tetragonal Br1 I1 O2 Y2 in P4mm, freestanding sheet, 1L / r2SCAN+D3(BJ) / energy of cleavage: 0.28 J/m²
monoclinic Hf3 S10 Ti2 in C2/m, freestanding sheet, number of layers: 2 / PET-MAD-S 1.6+D3(BJ) (machine-learned potential) / energy of cleavage: 0.41 J/m²
monoclinic Mo3 Se4 Te4 W1 in Cm, freestanding sheet, 1L / rVV10 / energy of cleavage: 0.49 J/m²
orthorhombic SiAs<sub>2</sub>, freestanding sheet, 1L / PET-OMat-S+D3(BJ) (machine-learned potential) / energy of cleavage: 0.39 J/m²
rhombohedral S2 Ti1 in R3m, freestanding sheet, number of layers: 2 / rev-vdW-DF2 / energy of cleavage: 0.38 J/m²
V2CS2 in P-3m1, sheet, 2 layers / rVV10 / energy of cleavage: 0.49 J/m²
monoclinic Pt2 S3 Se1 in P2/m, freestanding sheet, 1L / r2SCAN+D3(BJ) / energy of cleavage: 0.42 J/m²
tetragonal Nb1 Se1 Ti1 in P4/nmm, freestanding sheet, number of layers: 2 / rVV10 / energy of cleavage: 0.58 J/m²
triclinic Bi1 Se4 Te1 in P-1, freestanding sheet, number of layers: 2 / rVV10 (remark: doubtful: the cells may differ in a second way, such as a distortion that only some of them made, so their differences needn't come from the stated change) / energy of cleavage: 0.47 J/m²
monoclinic Bi2 In3 Sb1 Te9 in Cm, freestanding sheet, 1L / HSE06+D3 / energy of cleavage: 0.22 J/m²
trigonal Mo1 Pt1 S6 Sn1 in P312, freestanding sheet, number of layers: 2 / r2SCAN+rVV10 / energy of cleavage: 0.28 J/m²
trigonal Al1 Ga1 S1 Se1 in P3m1, freestanding sheet, number of layers: 2 / DFT (LDA) / energy of cleavage: 0.16 J/m²